DFT results

When NaBaAgH₄ (P3m1, No. 156) is calculated with DFT-HSE06, the calculated band gap is 3.28 eV.
We ran DFT-PBEsol on Al₄SnGeTe₂ (I4̄, No. 82) (+2.4% uniaxial strain along [110], other dimensions held) and found that its calculated band gap is 0.73 eV.
When Bi₈W₇S₁₄ (P3, No. 143) is calculated with DFT-HSE06 (remark: without spin-orbit coupling), the calculated band gap is 0.40 eV.
When MgGe₂ (P4₂/mnm, No. 136) is calculated with DFT-HSE06, the calculated band gap is 0.00 eV.
When Nb₂Fe (I4/mmm, No. 139) is calculated with PBEsol+SOC, the calculated band gap is 0.00 eV.
We ran DFT-HSE06 on Cd₂SnGeAs₄ (Ama2, No. 40) and found that its calculated band gap is 0.00 eV.
We ran HISS+SOC on CdAl₂SeTe₃ (P1, No. 1) and found that its calculated band gap is 2.67 eV.
We ran DFT-HSE06 on Li₄Be₃(PO₄)₃Br sodalite and found that its calculated band gap is 7.51 eV.
When MgRu2Si (Cmcm) is calculated with DFT-HSE06, the calculated band gap is 0.00 eV.
We ran DFT-r2SCAN on Ge₂Zn₂STe₃ (P4/mmm, No. 123) and found that its calculated band gap is 0.00 eV.
We ran G₀W₀@r2SCAN on bixbyite diindium trioxide (Ia3̄, No. 206) (on the r2SCAN structure) and found that its calculated band gap is 2.86 eV. In experiments on In2O3 (Ia-3), the band gap is 2.8 eV (indirect).
When AlGe₃N₅ (C2/m, No. 12) is calculated with DFT-r2SCAN, the calculated band gap is 1.71 eV.
We ran DFT-r2SCAN on Sr2ZrTiO6 (P4mm) and found that its calculated band gap is 2.35 eV.
We ran DFT-HSE06 on B3 beryllium monosulfide (-1% uniaxial strain along [110]) and found that its calculated band gap is 4.07 eV. When unstrained BeS (F-43m) is measured, the band gap is 5.5 eV.
We ran PBE0 on In₂GaAlP₃Sb (Cm, No. 8) and found that its calculated band gap is 1.52 eV.
We ran DFT-HSE06 on Pb₃HfTi₂O₉ (P4/mmm, No. 123) (at 1.5 GPa) and found that its calculated band gap is 2.72 eV.
When MgCdSn₂As₄ (I4̄, No. 82) is calculated with G0W0 with spin-orbit coupling, the calculated band gap is 0.82 eV.
When Ag₂PdAuCl₆ (P1, No. 1) is calculated with DFT-HSE06, the calculated band gap is 1.40 eV.
When Cs₂LiPdF₆ (C2/m, No. 12) is calculated with DFT-HSE06, the calculated band gap is 2.56 eV.
We ran GW (G₀W₀@HSE06) on MnBO₃ (C2/c, No. 15) and found that its calculated band gap is 2.87 eV.
We ran GW (G₀W₀@r2SCAN) on SrZnCl₄ (I4₁/a, No. 88) and found that its calculated band gap is 7.55 eV.
We ran GW (G₀W₀@r2SCAN) on GeTiO₄ (Cc, No. 9) (+2% biaxial strain in the (100) plane, other dimensions held) and found that its calculated band gap is 7.12 eV.
We ran DFT-PBEsol on MnGa₂S₃O (P1, No. 1) and found that its calculated band gap is 1.25 eV.
When Ca₅PuN₄ (C2/m, No. 12) is calculated with DFT-HSE06, the calculated band gap is 0.88 eV.
When KNaH₄N₂ (Pm, No. 6) is calculated with r2SCAN+D4, the calculated band gap is 2.40 eV.
We ran DFT-r2SCAN on BaMg4Ag2Au (R-3m) and found that its calculated band gap is 0.00 eV.
We ran BLYP on Hf₆VSb₂ (P6̄2m, No. 189) (+5.4% shear strain between [1-100] and [0001]) and found that its calculated band gap is 0.00 eV.
When AgCu₂AsS₄ (Pmn2₁, No. 31) is calculated with DFT-r2SCAN, the calculated band gap is 0.47 eV.
We ran HISS+SOC on CuIn₄ (Pm3̄m, No. 221) and found that its calculated band gap is 0.00 eV.
We ran DFT-r2SCAN on Mg₂Ag₄Ga₅ (Immm, No. 71) and found that its calculated band gap is 0.00 eV.
When Li₃ScBr₆ (lithium scandium bromide) (C2, No. 5) is calculated with DFT-HSE06, the calculated band gap is 4.68 eV.
When Sn₃Te₂Cl₂ (C2/m, No. 12) is calculated with DFT-HSE06, the calculated band gap is 0.39 eV.